First-principles data

Crystal	Symmetry	System	Functional	Result
Y3RhPt2In2Ge	Amm2	-	r²SCAN	Ge 4p partial density of states at the Fermi level per eV per Ge atom 0.46
rhombohedral Sn2(SO4)3	R-3	-	r2SCAN+rVV10	energy above the ground-state hull 24 meV atom⁻¹; cohesive energy per atom 4.46 eV/atom; crystal density 3.83 g/cc; formation energy with SOC -1.500 eV/atom
Na2PtS2	Cmc21	-	r²SCAN	largest linear electro-optic coefficient 2.83 pm/V; max. electro-optic FOM (n³r) 45.1 pm/V; maximum electro-optic figure of merit n³r/ε (ε along the field) 3.29 pm/V
monoclinic HfO2	P21/c	Ba_Hf-S_O pair	HSE06	metastable trap level E_t − E_v (2+/3+) 1.03 eV; metastable trap depth E_c − E_t (2+/3+) 4.66 eV; metastable trap level E_t − E_v (+/2+) 3.16 eV; metastable trap depth E_c − E_t (+/2+) 2.53 eV; metastable trap level E_t − E_v (0/+) 1.46 eV; metastable trap depth E_c − E_t (0/+) 4.22 eV
Ti4AuAsN2	P-6m2	-	r²SCAN	B_0 189 GPa
tetragonal TiMo5Si4	P4/mmm	-	r²SCAN	average DOS within approximately ±0.2 eV of the Fermi level 0.805 states/eV per atom
monoclinic Cd3Zn3S2Te4	Cm	-	PBEsol	lowest Γ-point phonon frequency excluding acoustic modes (imaginary reported as negative) 20.94 cm⁻¹
La2Sn2O7 pyrochlore	-	at 300 kelvin	r²SCAN	median free path of the heat carriers 130 nm; median velocity of the phonons responsible for heat conduction 3.3 km s⁻¹; median relaxation time τ of the heat carriers 28 ps